Simulation summary

Crystal & Symmetry & Method & Result \\
\hline
KNa2Sb & Fm-3m & HSEsol & unit cell volume 449.4 Å³; number of atoms in the cell 16; volume per atom 28.09 Å³ \\
SrMn$_{2}$O$_{4}$ & P2$_{1}$/m & r2SCAN+U+rVV10 & unit cell volume 183.8 Å³; number of atoms in the cell 14 \\
Co$_{3}$Rh$_{4}$ & I4/mmm & r2SCAN meta-GGA & unit cell volume 179.8 Å³; number of formula units Z 2 \\
SnVS$_{4}$ & P$\bar{3}$m1 & DFT-LDA & unit cell volume (6 atoms) 113.1 Å³ \\
Sc3RhNi2Ge3 & Amm2 & DFT (PBEsol) & unit cell volume (Z = 2) 277.0 Å³ \\
ordered Ge$_{0.25}$Si$_{0.75}$ & C2/m & PET-MAD-S 1.6 (machine-learned potential) & unit cell volume 332.1 Å³; number of atoms in the cell 16 \\
CoB$_{2}$SnO$_{6}$ & R$\bar{3}$ & r2SCAN meta-GGA & unit cell volume (hexagonal axes, 30 atoms) 288.5 Å³ \\
MnPaBr$_{6}$ & R$\bar{3}$ & r2SCAN+U+rVV10 & unit cell volume (hexagonal axes, Z = 3) 743.0 Å³ \\